Simulation summary

Be2PH (Pm, monoclinic) was studied in r²SCAN, where its elastic constant (C44) equals 57.0 GPa, its elastic constant (C55) equals 41.0 GPa, its elastic constant (C66) equals 84.4 GPa, its elastic constant (C15) equals -14.7 GPa, its elastic constant (C25) equals 3.3 GPa and its elastic constant (C35) equals -10.6 GPa.

Mg5Ag4Zn2 (P-1, triclinic) was studied in r²SCAN, where its elastic constant (C44) equals 37.7 GPa, its elastic constant (C55) equals 52.2 GPa, its elastic constant (C66) equals 14.7 GPa, its elastic constant (C14) equals 13.4 GPa, its elastic constant (C15) equals -0.7 GPa and its elastic constant (C16) equals 0.9 GPa.

Within r²SCAN, Y5PdS4 (C2/m, monoclinic) is found to have an elastic constant (C44) of 42.7 GPa, an elastic constant (C55) of 51.6 GPa, an elastic constant (C66) of 71.5 GPa, an elastic constant (C15) of -7.7 GPa, an elastic constant (C25) of -18.5 GPa and an elastic constant (C35) of 20.0 GPa.

Within r2SCAN+U, alpha-MnB2O4 is found to have an elastic constant (C46) of 8.7 GPa.

C16H8S4Se4 (P-1) was studied in r2SCAN+rVV10, where its elastic constant (C45) equals 1.1 GPa, its elastic constant (C46) equals -0.2 GPa and its elastic constant (C56) equals -0.6 GPa.

C14H28N4O18S2V2 (P-1, triclinic) was studied in r2SCAN+rVV10, where its elastic constant (C45) equals 2.9 GPa, its elastic constant (C46) equals 5.7 GPa and its elastic constant (C56) equals 0.4 GPa.

TiTa2Nb2 (C2/m, monoclinic) was studied in r²SCAN, where its elastic constant (C46) equals -3.2 GPa.

Within r²SCAN, Ba4Ir3NbO12 (R-3m, rhombohedral) is found to have an elastic constant (C11) of 228 GPa, an elastic constant (C12) of 90.0 GPa, an elastic constant (C13) of 102 GPa, an elastic constant (C33) of 279 GPa, an elastic constant (C44) of 37.7 GPa and an elastic constant (C14) of 1.1 GPa.